First-principles data

At the r2SCAN, an upper bound level, RbGeSbO₅ (Pna2₁, orthorhombic) shows a ferroelectric double-well depth of 4.1 meV atom⁻¹ and a polarisation reversal barrier of 4.1 meV atom⁻¹.